rhombohedral O12 S3 Ti1 Zn1 [R3c, no. 161] by r²SCAN -> high-frequency dielectric constant ε∞ 3.16, ionic dielectric constant 10.0, refractive index 1.78, birefringence 0.026, electronic zero-frequency reflectivity R(0) 0.078, electronic contribution to the polarizability 23.0 Å³ per formula unit
CaHfNi2 [P4/mmm] by AM05 -> density of states N(E) averaged over approximately EF ± 0.2 eV 0.631 states/eV per atom, mean Fermi velocity ⟨vF⟩ 4.149 10⁵ m/s
tetragonal Al1 As2 Ga2 P1 [I-4m2, no. 119] by PET-OMat-S (machine-learned potential) -> shear modulus (VRH average) 41.19 GPa, VRH-averaged elastic modulus E 102.4 GPa, c11 129.2 GPa, c12 23.01 GPa, c13 47.09 GPa, c33 105.1 GPa
CaLaPtZn [Amm2] by r²SCAN -> electric field gradient Vzz at Ca 1.25 ×10²¹ V/m², EFG asymmetry parameter η at the Ca site 0.85, magnitude of the Ca quadrupole coupling constant 1.23 MHz, highest Ca NQR frequency 0.244 MHz, electric field gradient Vzz at La -5.43 ×10²¹ V/m², EFG asymmetry parameter η at the La site 0.56
tetragonal Co1 N2 O1 Sr3 [P4/mmm, no. 123], temperature: 300 K by r²SCAN -> phonon thermal conductivity along the a axis 5.3 W/(m K), κL,b 5.3 W/(m K), lattice thermal conductivity along the c axis 6.1 W/(m K)
Fm-3m MgO(100) on P4mm PbTiO3(210) by r2SCAN+rVV10 with HSE06 band edges -> valence band offset Ev(MgO) − Ev(PbTiO3) -1.25 eV, conduction band offset Ec(MgO) − Ec(PbTiO3) 2.59 eV
α-Al2O3, C on the Al site neighboring C on the Al site (C_Al–C_Al) by HSE (remark: C_Al–C_Al(-4) may not be converged) -> (2-/4-) defect level above the top of the valence band 6.04 eV, (2-/4-) defect level below the bottom of the conduction band 2.07 eV
orthorhombic Fr1 H2 I1 [Pmmn, no. 59] by r2SCAN+rVV10 -> ΔE_hull 31 meV atom⁻¹, density 4.62 g cm⁻³, formation energy per atom including spin-orbit coupling -0.837 eV per atom
beta-HgS, under biaxial strain of +3% in the (001) plane, other dimensions fixed by Stillinger-Weber (force field) -> lowest zone-centre optic mode frequency (negative when imaginary) 328.4 cm-1
GeAs4Se8 [F-43m], (100) surface by r2SCAN+rVV10 -> E_vac − E_VBM 5.23 eV
rutile SnO2, vacancy-assisted diffusion of substitutional Sc on Sn sites, -5 charge state by RPA+ on HSE06's orbitals (remark: r2SCAN's barrier changed by -0.33 eV from the smaller supercell to the larger, so it may not be converged in the cell's size; The guest and the vacancy have formal charges of one sign, so they may repel, and be kept together only by the definition; r2SCAN's value in the smaller cell, where this and the later corrections are taken, differs from the larger cell's by 0.34 eV; this method missed its lab check) -> migration energy for three-dimensional diffusion 2.63 eV
junction between β-Al1.25In0.25Ga0.5O3 and β-Al0.25In0.25Ga1.5O3 on β-Al1.25In0.25Ga0.5O3(001) by a dielectric-dependent hybrid with spin–orbit coupling -> conduction band offset Ec(β-Al0.25In0.25Ga1.5O3) − Ec(β-Al1.25In0.25Ga0.5O3) -0.692 eV, calculated band gap Eg of β-Al1.25In0.25Ga0.5O3 5.997 eV, calculated band gap Eg of β-Al0.25In0.25Ga1.5O3 5.111 eV
Y2PtAgGa4 [Amm2] by r²SCAN -> colour parameter L* 78, a* coordinate in CIELAB color space 0.00, b* value 3, C*ab 3
monoclinic Ag1 Ge1 Si1 Sn1 Te4 [P2/m, no. 10] by BEEF-vdW -> density of states N(E) averaged over approximately EF ± 0.4 eV 0.406 states/eV per atom
rhombohedral Fe1 O3 S1 [R-3, no. 148], temperature: 300 K by r2SCAN+U -> phonon thermal conductivity in the a direction inside one 100 nm grain 1.8 W/(m K), κL along b in a single 100 nm grain 1.8 W/(m K), intragranular κ_lat along the c axis (grain size 100 nm) 2.0 W/(m K)
rhombohedral Li1 N8 Na4 Np3 [R-3m, no. 166] by r²SCAN -> minimum Np–N interatomic distance 2.12 Å, minimum Li–N interatomic distance 2.41 Å, minimum Na–N interatomic distance 2.47 Å